Simulation summary

crystal & symmetry & theory & result \\
\hline
monoclinic NaMoF$_6$ & No. 12 & r²SCAN+U & density 2.91 g/cm³ \\
monoclinic Mg$_3$ZnCd$_2$Se$_3$Te$_3$ & No. 8 & hybrid DFT (HSE06) & calculated band gap 2.02 eV \\